First-principles data

At the SevenNet-0 (machine-learned potential) level, magnesium metasilicate post-perovskite [Cmcm] shows a unit cell volume (20 atoms) of 167.6 Å³ and a volume per atom of 8.378 Å³.

At the r2SCAN meta-GGA level, Ca3Pt2Al3 [Cmcm] shows a unit cell volume (32 atoms) of 724.5 Å³ and a volume per atom of 22.64 Å³.